Computed values

NbTiGe [#46]
functional: MACE-MPA-0 (machine-learned potential)
unit cell volume (Z = 4): 197.4 Å³
volume per atom: 16.45 Å³

PdLi2Sb [#216]
functional: LDA
unit cell volume: 242.7 Å³
number of atoms in the cell: 16

KCaCl3 [R3c]
functional: r2SCAN+rVV10
volume of the conventional unit cell (hexagonal axes, Z = 6): 867.3 Å³
volume per atom: 28.91 Å³

V3Ga2Sr3O12 [#230]
functional: r²SCAN
unit cell volume (Z = 8): 2032 Å³
volume per atom: 12.70 Å³

Al5GaSbAs5 [#156]
functional: PBEsol
conventional cell volume (12 atoms): 285.6 Å³

GaBi7Si8O28 [#5]
functional: r2SCANh
volume of the unit cell (88 atoms): 1155 Å³

ZnCsCl3 [#221]
functional: MACE-MPA-0+D3(BJ) (machine-learned potential)
unit cell volume (Z = 1): 124.6 Å³

beta-AlNi
functional: LDA
cell volume (2 atoms): 22.78 Å³

CuV5 [#65]
functional: HISS
unit-cell volume (Z = 2): 153.7 Å³
volume per atom: 12.81 Å³

ordered MgS0.6Te0.4 [#119]
functional: PBE
volume of the unit cell (20 atoms): 541.6 Å³
volume per atom: 27.08 Å³

MgIn2O4 [P4122]
functional: r²SCAN
volume of the unit cell (28 atoms): 349.4 Å³

Fe3Pd4 [I4/mmm]
functional: r²SCAN
conventional cell volume (Z = 2): 194.3 Å³

MgBr2 [R-3m]
functional: r2SCAN+rVV10
volume of the unit cell (hexagonal axes): 239.1 Å³
number of atoms in the cell: 9

TiNiNa2O4 [#13]
functional: r²SCAN
volume of the conventional unit cell: 165.9 Å³
number of formula units Z: 2

AlCuV2 [#123]
functional: PET-OMat-S (machine-learned potential)
volume of the conventional unit cell (4 atoms): 52.96 Å³

WSe4Cl [#2]
functional: r2SCAN+rVV10
cell volume: 289.7 Å³
number of atoms in the cell: 12

LiSrBi [Pnma]
functional: r²SCAN
cell volume: 348.5 Å³
number of formula units Z: 4
volume per atom: 29.04 Å³

ScCa2SbO6 [#146]
functional: r2SCANh
conventional cell volume (hexagonal axes): 368.4 Å³
number of atoms in the cell: 30

Al4Ta2Sc [#139]
functional: PBEsol
cell volume V: 244.2 Å³
number of formula units Z: 2

Ca2Pd6Ga [C2/m]
functional: PET-OMAD-S (machine-learned potential)
conventional cell volume (Z = 2): 317.0 Å³

Nb2S5 [#12]
functional: MACE-MPA-0 (machine-learned potential)
conventional cell volume (14 atoms): 373.7 Å³

CdAg2Na2Br6 [#12]
functional: r2SCAN+rVV10
volume of the conventional unit cell (Z = 2): 574.6 Å³

WNi3 [Pm-3m]
functional: MACE-MPA-0 (machine-learned potential)
volume of the conventional unit cell: 47.97 Å³
number of atoms in the cell: 4

Sb2InSn [#123]
functional: HSE06
cell volume (Z = 1): 113.4 Å³

LaLuO3 [I4/mcm]
functional: PBEsol
cell volume V (20 atoms): 281.9 Å³

ScMg12 [I4/mmm]
functional: r²SCAN
unit cell volume (Z = 2): 601.6 Å³

AlGa3NSb2As [#6]
functional: PET-MAD-S 1.6 (machine-learned potential)
conventional cell volume (Z = 1): 174.2 Å³

FeCuF6 [#148]
functional: PBE
unit cell volume (hexagonal axes, 24 atoms): 325.0 Å³

GaInN2 [#8]
functional: PBE
cell volume: 221.3 Å³
number of formula units Z: 4
volume per atom: 13.83 Å³

CaPt6B2 [P6/mmm]
functional: r²SCAN
unit-cell volume (9 atoms): 147.1 Å³

fcc Ni
functional: PBEsol
unit cell volume (4 atoms): 41.63 Å³

PH3S [#2]
functional: r2SCAN+D4
conventional cell volume (Z = 4): 295.4 Å³
volume per atom: 14.77 Å³